First-principles data

Within HSE06, MnPtSe$_4$ in C2/m is found to have a calculated monolayer bandgap E$_g$ of 0.84 eV.
Ta$_2$CSe$_2$ in R-3m was studied in r²SCAN+rVV10, where its calculated monolayer bandgap E$_g$ equals 0.00 eV.
MnV$_2$S$_6$ in C2/m was studied in r²SCAN+rVV10, where its calculated monolayer bandgap E$_g$ equals 0.00 eV.
Within HSE06, GeAsSe in Pnna is found to have a calculated monolayer bandgap E$_g$ of 2.75 eV.